## CaCu2Sn2 [C2/m]
DFT-r2SCAN results
maximum phonon frequency: 228 cm⁻¹
DOS-weighted average phonon frequency ω_av: 131 cm⁻¹
Debye characteristic temperature from the first moment of the phonon spectrum: 252 K
widest phononic band gap: 0 cm⁻¹
zero-point energy: 24.4 meV/atom
c_V(298 K): 0.297 J/(g K)

## rhombohedral Cd1 Cr1 F6 [R-3, No. 148]
r2SCAN+U results
maximum phonon frequency: 707 cm⁻¹
highest Γ-point LO phonon wavenumber: 699 cm⁻¹
DOS-weighted average phonon frequency ω_av: 286 cm⁻¹
Debye characteristic temperature from the first moment of the phonon spectrum: 548 K
widest phononic band gap: 46 cm⁻¹
zero-point energy: 53.1 meV/atom

## trigonal Ba1 O6 Ta2 [P-31m, No. 162]
DFT-r2SCAN results
maximum phonon frequency: 776 cm⁻¹
DOS-weighted average phonon frequency ω_av: 349 cm⁻¹
Debye characteristic temperature from the first moment of the phonon spectrum: 669 K
widest phononic band gap: 31 cm⁻¹
zero-point energy: 64.8 meV/atom
c_V(298 K): 0.287 J/(g K)

## cubic Ba2 O6 Os1 Y1 [Fm-3m, No. 225]
DFT-r2SCAN results
maximum phonon frequency: 799 cm⁻¹
DOS-weighted average phonon frequency ω_av: 294 cm⁻¹
Debye characteristic temperature from the first moment of the phonon spectrum: 564 K
widest phononic band gap: 140 cm⁻¹
zero-point energy: 54.7 meV/atom
c_V(298 K): 0.315 J/(g K)

## tetragonal Cu2 Pd5 Ta1 [I4/mmm, No. 139]
DFT-r2SCAN results
maximum phonon frequency: 241 cm⁻¹
DOS-weighted average phonon frequency ω_av: 148 cm⁻¹
Debye characteristic temperature from the first moment of the phonon spectrum: 284 K
widest phononic band gap: 0 cm⁻¹
zero-point energy: 27.5 meV/atom
c_V(298 K): 0.227 J/(g K)

## rhombohedral O2 Rb1 Sm1 [R-3m, No. 166]
DFT-r2SCAN results
maximum phonon frequency: 498 cm⁻¹
highest Γ-point LO phonon wavenumber: 491 cm⁻¹
DOS-weighted average phonon frequency ω_av: 227 cm⁻¹
Debye characteristic temperature from the first moment of the phonon spectrum: 435 K
widest phononic band gap: 17 cm⁻¹
zero-point energy: 42.1 meV/atom

## antiperovskite K3AuO
r2SCAN+rVV10 results
maximum phonon frequency: 325 cm⁻¹
highest Γ-point LO phonon wavenumber: 317 cm⁻¹
DOS-weighted average phonon frequency ω_av: 123 cm⁻¹
Debye characteristic temperature from the first moment of the phonon spectrum: 235 K
widest phononic band gap: 41 cm⁻¹
zero-point energy: 22.8 meV/atom

## triclinic ZnS2O6·6H2O [P-1, No. 2]
r2SCAN+rVV10 results
maximum phonon frequency: 3684 cm⁻¹
highest Γ-point LO phonon wavenumber: 3683 cm⁻¹
DOS-weighted average phonon frequency ω_av: 994 cm⁻¹
Debye characteristic temperature from the first moment of the phonon spectrum: 1907 K
widest phononic band gap: 1864 cm⁻¹
zero-point energy: 184.9 meV/atom

## Ba2YCu5S6 [C2/m]
DFT-r2SCAN results
maximum phonon frequency: 386 cm⁻¹
highest Γ-point LO phonon wavenumber: 386 cm⁻¹
DOS-weighted average phonon frequency ω_av: 165 cm⁻¹
Debye characteristic temperature from the first moment of the phonon spectrum: 317 K
widest phononic band gap: 38 cm⁻¹
zero-point energy: 30.7 meV/atom

## AgBiSe3 [Cmcm]
r2SCAN+rVV10 results
remark: may be too low, without LO-TO splitting
maximum phonon frequency: 241 cm⁻¹

## monoclinic Ca5 O6 Sr1 [C2/m, No. 12]
DFT-r2SCAN results
maximum phonon frequency: 552 cm⁻¹
highest Γ-point LO phonon wavenumber: 552 cm⁻¹
DOS-weighted average phonon frequency ω_av: 280 cm⁻¹
Debye characteristic temperature from the first moment of the phonon spectrum: 536 K
widest phononic band gap: 0 cm⁻¹
zero-point energy: 52.0 meV/atom

## paramontroseite VO2
r2SCAN+U results
remark: has imaginary modes; may be too low, without LO-TO splitting
maximum phonon frequency: 650 cm⁻¹

## Ca2AlGeP [P21/m]
DFT-r2SCAN results
remark: may be too low, without LO-TO splitting
maximum phonon frequency: 397 cm⁻¹

## Mg2P2Se6 [C2/m]
r2SCAN+rVV10 results
maximum phonon frequency: 498 cm⁻¹
DOS-weighted average phonon frequency ω_av: 205 cm⁻¹
Debye characteristic temperature from the first moment of the phonon spectrum: 394 K
widest phononic band gap: 91 cm⁻¹
zero-point energy: 38.2 meV/atom
c_V(298 K): 0.384 J/(g K)

## BaSrV4N8 [P-31m]
DFT-r2SCAN results
maximum phonon frequency: 1035 cm⁻¹
highest Γ-point LO phonon wavenumber: 1035 cm⁻¹
DOS-weighted average phonon frequency ω_av: 399 cm⁻¹
Debye characteristic temperature from the first moment of the phonon spectrum: 765 K
widest phononic band gap: 91 cm⁻¹
zero-point energy: 74.2 meV/atom

## trigonal F6 In1 Mn1 Sc1 [P312, No. 149]
r2SCAN+U results
maximum phonon frequency: 532 cm⁻¹
highest Γ-point LO phonon wavenumber: 532 cm⁻¹
DOS-weighted average phonon frequency ω_av: 228 cm⁻¹
Debye characteristic temperature from the first moment of the phonon spectrum: 437 K
widest phononic band gap: 23 cm⁻¹
zero-point energy: 42.3 meV/atom

## C2H2O4Pb [P212121]
r2SCAN+rVV10 results
maximum phonon frequency: 3033 cm⁻¹
DOS-weighted average phonon frequency ω_av: 768 cm⁻¹
Debye characteristic temperature from the first moment of the phonon spectrum: 1474 K
widest phononic band gap: 1300 cm⁻¹
zero-point energy: 142.9 meV/atom
c_V(298 K): 0.433 J/(g K)

## orthorhombic Ag1 La1 Se3 Sr1 [Pnma, No. 62]
r2SCAN+rVV10 results
maximum phonon frequency: 201 cm⁻¹
highest Γ-point LO phonon wavenumber: 201 cm⁻¹
DOS-weighted average phonon frequency ω_av: 115 cm⁻¹
Debye characteristic temperature from the first moment of the phonon spectrum: 220 K
widest phononic band gap: 0 cm⁻¹
zero-point energy: 21.3 meV/atom

## orthorhombic Co1 O5 Sn2 [Cmcm, No. 63]
r2SCAN+U results
maximum phonon frequency: 754 cm⁻¹
DOS-weighted average phonon frequency ω_av: 358 cm⁻¹
Debye characteristic temperature from the first moment of the phonon spectrum: 688 K
widest phononic band gap: 0 cm⁻¹
zero-point energy: 66.7 meV/atom
c_V(298 K): 0.405 J/(g K)

## tetragonal O2 Pr2 Te1 [I4/mmm, No. 139]
DFT-r2SCAN results
maximum phonon frequency: 549 cm⁻¹
highest Γ-point LO phonon wavenumber: 532 cm⁻¹
DOS-weighted average phonon frequency ω_av: 231 cm⁻¹
Debye characteristic temperature from the first moment of the phonon spectrum: 444 K
widest phononic band gap: 108 cm⁻¹
zero-point energy: 43.0 meV/atom

## rhombohedral Cr1 Ge1 Mn2 S6 [R3, No. 146]
DFT-r2SCAN results
maximum phonon frequency: 325 cm⁻¹
DOS-weighted average phonon frequency ω_av: 209 cm⁻¹
Debye characteristic temperature from the first moment of the phonon spectrum: 402 K
widest phononic band gap: 0 cm⁻¹
zero-point energy: 39.0 meV/atom
c_V(298 K): 0.532 J/(g K)

## Cu3(SeO3)2Br2 [C2/m]
r2SCAN+rVV10 results
maximum phonon frequency: 839 cm⁻¹
DOS-weighted average phonon frequency ω_av: 305 cm⁻¹
Debye characteristic temperature from the first moment of the phonon spectrum: 586 K
widest phononic band gap: 59 cm⁻¹
zero-point energy: 56.8 meV/atom
c_V(298 K): 0.431 J/(g K)

## Ba2Se3 [C2/m]
r2SCAN+rVV10 results
maximum phonon frequency: 185 cm⁻¹
highest Γ-point LO phonon wavenumber: 185 cm⁻¹
DOS-weighted average phonon frequency ω_av: 99 cm⁻¹
Debye characteristic temperature from the first moment of the phonon spectrum: 190 K
widest phononic band gap: 0 cm⁻¹
zero-point energy: 18.4 meV/atom

## tetragonal F6 Fe1 Mn2 [P42/mnm, No. 136]
r2SCAN+U results
maximum phonon frequency: 503 cm⁻¹
highest Γ-point LO phonon wavenumber: 503 cm⁻¹
DOS-weighted average phonon frequency ω_av: 245 cm⁻¹
Debye characteristic temperature from the first moment of the phonon spectrum: 470 K
widest phononic band gap: 0 cm⁻¹
zero-point energy: 45.6 meV/atom